Simulation summary

Ru$_{3}$CoEu$_{2}$Si$_{4}$ (space group C222) | SevenNet-l3i5 (machine-learned potential) | unit cell volume 343.2 Å³ | number of formula units Z 2 | volume per atom 17.16 Å³
ordered Hf$_{0.5}$Zr$_{0.5}$O$_{2}$ (space group P$\bar{4}$m2) | r²SCAN | unit cell volume 67.20 Å³ | number of atoms in the cell 6 | volume per atom 11.20 Å³
BaCoO$_{3}$ (barium cobaltate) (space group C2/m) | r²SCAN | unit cell volume (Z = 12) 756.6 Å³ | volume per atom 12.61 Å³
Pb$_{6}$S$_{5}$ (space group C2/m) | PET-MAD-S 1.6 (machine-learned potential) | unit cell volume 602.3 Å³ | number of formula units Z 2 | volume per atom 27.38 Å³
AgZrZn2 (space group P4/mmm) | PET-MAD-S 1.6 (machine-learned potential) | unit cell volume (4 atoms) 67.55 Å³ | volume per atom 16.89 Å³
FeMn$_{2}$CrZr$_{2}$ (space group C2/m) | PBEsol (remark: doubtful) | unit cell volume 168.4 Å³ | number of formula units Z 2
Zn$_{3}$PtZr$_{4}$ (space group Pmm2) | r²SCAN | unit cell volume 151.4 Å³ | number of atoms in the cell 8
RhTaGe (space group F$\bar{4}$3m) | MS2 | unit cell volume 206.8 Å³ | number of formula units Z 4